r²SCAN+U gives the (001) face of Ti23RuO48 (Cm) (on: anion) an energy of adsorption Ead of H bound to an anion of -0.63 eV. r²SCAN gives Y3Mg2TiS8 (R-3m) (calculated at 300 K) a cubic-to-harmonic force ratio in percent at classical thermal displacements of 19, a percent 4-phonon contribution to τ⁻¹ of heat-carrying phonons of 6 and a Wigner coherence term as a percentage of total κL of 3. HSE06 predicts that Pb5MgSe3Te3 (P3m1) (-3% biaxial strain in the (11-20) plane) has a lattice constant a of 4.330 angstrom, a unit-cell parameter c of 21.08 angstrom, a ρ_calc of 7.924 g/cm3, a mean distance to the closest neighbouring atom of 2.975 angstrom, a shortest bond length from Pb to its first coordination sphere of 2.989 angstrom and a maximum first-shell bond length around lead of 3.217 angstrom. HSE06 predicts that a substitutional indium impurity at the zinc site (In_Zn) in cubic zinc selenide (remark: shallow levels aren't counted) has an only thermodynamically stable charge state of 1 e.